First-principles data

r²SCAN gives Ti6ZnSn (space group Pm-3) a states at the Fermi level of 1.06 per eV per atom. r2SCAN+rVV10 gives melt-quenched amorphous Zn₂₄.₂In₂₀.₆O₅₅.₂ (remark: a learned potential made the glass) a Cahill-Pohl minimum thermal conductivity at 300 K of 0.89 W/(m K), a Cahill-Pohl minimum thermal conductivity at high temperature of 1.0 W/(m K), a longitudinal speed of sound of 4.95 km/s and a transverse speed of sound of 2.42 km/s. r²SCAN predicts that Nb6CoGa (space group Pm-3) has an electrons per atom (filled shells, Nb 4d) of 4.3, a band centre from the Fermi level (filled shells, Nb 4d) of -2.09 eV, an electrons per atom (filled shells, Co 3d) of 7.6, a band centre from the Fermi level (filled shells, Co 3d) of -2.37 eV, an electrons per atom (filled shells, Ga 4s) of 1.0 and a band centre from the Fermi level (filled shells, Ga 4s) of -7.27 eV. r²SCAN predicts that Sr2PtGe2 (space group C2/m) has a unscreened plasma energy of free electrons of 3.18 eV, a least unscreened plasma energy over polarisations of 1.86 eV, a lowest plasmon of 12.57 eV, a sunlight absorbed by an opaque piece of 53 %, a daylight through a 10 nm film of 36 % and a width of hyperbolic range of 0.00 eV.